According to r²SCAN, TlTbTe4 (space group P4/nbm, #125) has a cell volume of 406.4 Å³, a number of formula units Z of 2 and a volume per atom of 33.87 Å³.
According to vdW-DF-cx, Na4BrF3 (space group Pm-3m, #221) has a cell volume of 142.2 Å³ and a number of atoms in the cell of 8.
At the PBE+D3(BJ) level, 1T-platinum(IV) selenide shows a cell volume (3 atoms) of 59.20 Å³.
At the PET-OMat-S (machine-learned potential) level, IrNi2Cu2Al5 (space group P4mm, #99) shows a cell volume of 128.4 Å³, a number of atoms in the cell of 10 and a volume per atom of 12.84 Å³.
At the vdW-DF-cx level, zinc-blende hafnium monocarbide shows a cell volume of 125.6 Å³, a number of formula units Z of 4 and a volume per atom of 15.70 Å³.
At the r²SCAN level, Mg3ZnS4 (space group Cmmm, #65) shows a cell volume of 276.4 Å³ and a number of formula units Z of 2.
At the r2SCAN+U level, BeCoO2 (space group I-42d, #122) shows a cell volume (Z = 4) of 144.0 Å³.
At the HSE06 level, Ta2RhAl3 (space group P63/mmc, #194) shows a cell volume of 182.0 Å³, a number of atoms in the cell of 12 and a volume per atom of 15.16 Å³.
At the PET-OMat-S (machine-learned potential) level, ordered Sc0.4In0.2Al0.4N (space group C2/m, #12) shows a cell volume (20 atoms) of 213.1 Å³ and a volume per atom of 10.65 Å³.
According to PBEsol, As2O2S (space group C2/c, #15) has a cell volume (Z = 4) of 379.1 Å³.
According to rev-vdW-DF2, Zn3Bi2S2Cl8 (space group C2/m) has a cell volume of 719.0 Å³ and a number of atoms in the cell of 30.
According to LAK, Zr6PtBiSb (space group P-6, #174) has a cell volume (9 atoms) of 209.6 Å³ and a volume per atom of 23.29 Å³.
At the LDA level, Os2Se3Te (space group P3m1) shows a cell volume of 126.4 Å³ and a number of atoms in the cell of 6.
At the GFN1-xTB (tight binding) level, SiSn (space group P63mc, #186) shows a cell volume of 110.0 Å³, a number of formula units Z of 2 and a volume per atom of 27.50 Å³.
At the r²SCAN level, disodium disulfide (space group P21/c, #14) shows a cell volume of 192.8 Å³ and a number of atoms in the cell of 8.
At the r²SCAN level, Rb3CuC4 (space group R-3m, #166) shows a cell volume (hexagonal axes, Z = 3) of 642.2 Å³.
According to rVV10, beryllium (space group P63/mmc, #194) has a cell volume (2 atoms) of 15.62 Å³.
At the LAK level, PtNi3 (space group P2/m) (remark: doubtful) shows a cell volume (Z = 1) of 51.59 Å³.
According to MACE-MPA-0 (machine-learned potential), Bi4P2Te5Se (space group P3m1) has a cell volume of 387.6 Å³ and a number of atoms in the cell of 12.
At the PET-OMat-S (machine-learned potential) level, InAl2As3 (space group P3m1, #156) shows a cell volume of 305.3 Å³ and a number of formula units Z of 2.
According to r2SCAN+rVV10, Nb5Al (space group Cmmm) has a cell volume (Z = 2) of 210.2 Å³.
According to HSE06, Sr5SnS6 (space group C2/m, #12) has a cell volume (Z = 2) of 652.0 Å³.
According to SCAN+rVV10, MoVS4 (space group Cm, #8) has a cell volume (Z = 2) of 209.6 Å³ and a volume per atom of 17.47 Å³.
At the r2SCAN+D3(BJ)-ATM level, Ca2RhAuN (space group P4/mmm) shows a cell volume of 93.33 Å³ and a number of formula units Z of 1.